DFT results

1. perovskite barium metastannate: r2SCAN meta-GGA elastic stiffness C11 293 GPa, elastic stiffness C12 91.5 GPa, elastic stiffness C44 104 GPa
2. Pd$_{3}$Ga$_{2}$Al$_{8}$ (space group Cmmm): r2SCAN meta-GGA reflectance at a wavelength of 450 nm 65 %, reflectance at a wavelength of 550 nm 64 %, reflectance at a wavelength of 633 nm 60 %, reflectance at a wavelength of 650 nm 58 %
3. Mg6In2Ga (space group C2/m): r2SCAN meta-GGA number of interstitial electrons per formula unit 0.05
4. MnFe (space group P$\bar{3}$m1): r2SCAN meta-GGA formation energy from the elements 0.6 eV atom⁻¹
5. K$_{2}$ZnGeBr$_{6}$ (space group R3): r²SCAN+rVV10 ⟨V$_{Bader}$⟩(K) 22.7 Å³, ⟨V$_{Bader}$⟩(Zn) 15.6 Å³, ⟨V$_{Bader}$⟩(Ge) 19.5 Å³, ⟨V$_{Bader}$⟩(Br) 41.4 Å³
6. hcp yttrium(0001) slab: RPBE adsorption energy of atomic nitrogen at the GGA-RPBE level -2.63 eV
7. Mg$_{2}$PbSiP$_{4}$ (space group I$\bar{4}$): r2SCAN meta-GGA (remark: without LO-TO splitting) highest Γ-point phonon frequency 459 cm-1
8. CoAl$_{2}$Se$_{4}$ (space group R$\bar{3}$m): r²SCAN+rVV10 E$_{exfol}$ 15.3 meV/Å², E$_{exfoliation}$ 27 meV atom⁻¹, monolayer IP 4.48 eV, monolayer electron affinity 3.87 eV, geometric thickness of one layer (without vdW radii) 9.45 Å
9. lithium monoboride (space group P6$_{3}$/mmc): r2SCAN meta-GGA ⟨V$_{Bader}$⟩(Li) 3.6 Å³, ⟨V$_{Bader}$⟩(B) 18.1 Å³
10. hcp hafnium metal (space group P6$_{3}$/mmc): r2SCAN meta-GGA reflectance at a wavelength of 450 nm 57 %, reflectance at a wavelength of 550 nm 58 %, reflectance at a wavelength of 633 nm 53 %, reflectance at a wavelength of 650 nm 53 %
11. Ca$_{2}$Ir$_{4}$Ge$_{3}$Sb (space group P$\bar{4}$m2): r2SCAN meta-GGA real part of the relative permittivity at 633 nm -6.8, imaginary part of the dielectric function at 633 nm 16
12. La2SbAs (space group R-3m): r²SCAN+rVV10 minimum lanthanum–arsenic bond distance d$_{min}$ 3.12 Å, minimum lanthanum–antimony bond distance d$_{min}$ 3.24 Å
13. Y3Te2 (space group R-3m): r²SCAN+rVV10 EFG tensor eigenvalue V$_{zz}$ for Te 5.38 ×10²¹ V/m², asymmetry parameter of the electric field gradient at Te 0.00
14. U2Co3Al9 (space group Cmcm): r²SCAN, from the Fermi surface ⟨ω$_{p}$⟩ 0.92 eV
15. Ba$_{2}$Au$_{4}$Zn$_{3}$In (space group P$\bar{4}$m2): r2SCAN meta-GGA unscreened free-carrier plasma energy ħω_p 4.16 eV, smallest principal Drude plasma energy ħω_p 3.24 eV, lowest plasmon frequency 7.89 eV, plasmonic figure of merit −ε′/ε″ at 633 nm 0.53, solar energy absorption of an opaque layer 32 %, VLT (10 nm film) 27 %
16. LaMg$_{6}$Si$_{2}$ (space group P4/mmm): r2SCAN meta-GGA EFG tensor eigenvalue V$_{zz}$ for La 4.86 ×10²¹ V/m², asymmetry parameter of the electric field gradient at La 0.00, modulus of the lanthanum nuclear quadrupole coupling e²Qq/h 24.2 MHz, highest NQR transition frequency for La 5.19 MHz, EFG tensor eigenvalue V$_{zz}$ for Si 2.30 ×10²¹ V/m², asymmetry parameter of the electric field gradient at Si 0.00
17. indium gallium zinc oxide (space group P2/m), W$_\text{In}$–V$_\text{Ga}$ center, long-range-ordered alloy: HSE06 hybrid DFT (remark: W_In–v_Ga can rearrange into a lower defect; v_Ga can rearrange into a lower defect) binding energy for E$_{F}$ at the CBM (isolated defects minus complex) 1.85 eV
18. Pd4As3Se5 (space group R3): r2SCAN meta-GGA D$_{calc}$ 7.40 g/cm^3, ΔE vs. competing phases 15 meV atom⁻¹, cohesion energy 3.49 eV atom⁻¹, electronic density of states at the Fermi level N(E$_{F}$) 0.44 per eV per atom
19. ScZrN$_{2}$ (space group R$\bar{3}$m): r2SCAN meta-GGA atomic volume 12 Å³/atom
20. Nb4NiGe (space group I422), (332) surface, no spin: r2SCAN meta-GGA WF 4.2 eV
21. ordered Mg$_{0.5}$Zn$_{0.5}$Pt(112) slab (space group I4/mmm): r2SCAN meta-GGA (remark: on (112), O next to Mg and Zn, H to Pt) r2SCAN dissociative adsorption energy of H$_{2}$O (adjacent fragments) -0.74 eV
22. crystalline W$_{3}$Ti/a-HfO$_{2}$ stack, with 4.5 O/nm² at the interface: r²SCAN with HSE06 band edges (remark: a learned potential made the glass; doubtful) p-SBH 3.931 eV
23. cubic ScSb(100) with a tetragonal MnIr(110) overlayer: r²SCAN+rVV10 work per unit area to separate the interface into two free surfaces 2.81 J m⁻², smallest cross-interface atomic separation 2.61 Å, ΔΦ (MnIr relative to ScSb) 0.56 eV
24. ordered Ge$_{0.5}$Si$_{2.5}$N$_{4}$ (space group F$\bar{4}$3m), under 2 GPa: DFT (PBEsol) (remark: without LO-TO splitting) highest Γ-point phonon frequency 970 cm-1
25. Ni$_{11}$Sb (space group P$\bar{3}$m1), double counting: fixed, bands: r2scan, kelvin: 600: r²SCAN+DMFT at 600 K with a fixed double counting magnetic-ion PDOS normalized to the total DOS at the poorer DMFT gap edge (0 when the gap is absent or determined by a wide band) 0.00 %
26. Li$_{3}$CeP$_{2}$ (space group P$\bar{3}$m1): HSE06 hybrid DFT calculated direct band gap 1.44 eV
27. LiInMo$_{3}$O$_{8}$ (space group P3m1), V$_\text{In}$ defect: r²SCAN with HSE06 band edges N$_{unpaired}$ (q = -2) 1, N$_{unpaired}$ (q = -3) 0.00
28. BaAgScSe$_{3}$ (space group P2$_{1}$/m), F$_\text{Se}$ defect, site multiplicity 2, Wyckoff letter e, coordinates 0.54 0.25 0.36: r²SCAN+rVV10 with HSE06 band edges ε(1+/0) − E$_{v}$ 1.39 eV, donor ionization energy (1+/0) 0.03 eV
29. ordered In$_{0.4}$Ga$_{0.6}$P$_{0.4}$As$_{0.6}$ (space group R3m): PET-OMAD-S (machine-learned potential) lowest q = 0 optical phonon frequency ν$_{opt}$ (minus sign if imaginary) 35.76 cm-1, average κ$_{L}$ at room temperature 14.24 W/(m·K), in-plane (⊥ c) lattice thermal conductivity at room temperature 16.47 W/(m·K), isotropic average of the lattice thermal conductivity tensor at room temperature in the absence of isotopic disorder 14.36 W/(m·K)
30. Ba$_{3}$AlS$_{4}$Br (space group Pnma), at T = 300 K: r²SCAN+rVV10 third- to second-order force ratio F$_{3}$/F$_{2}$ in percent at classical thermal displacements 19, percentage contribution of four-phonon processes to the scattering of heat-carrying phonons 9, percentage of κ$_{lat}$ carried by phonon coherences 22
31. BaAs$_{2}$ (space group Pc): r2SCAN meta-GGA formation energy from the elements -1.0 eV atom⁻¹
32. Ni6AlSn (space group P4/mmm): r2SCAN meta-GGA elastic stiffness C11 273 GPa, elastic stiffness C12 153 GPa, elastic stiffness C13 155 GPa, elastic stiffness C33 260 GPa, elastic stiffness C44 125 GPa, elastic stiffness C66 128 GPa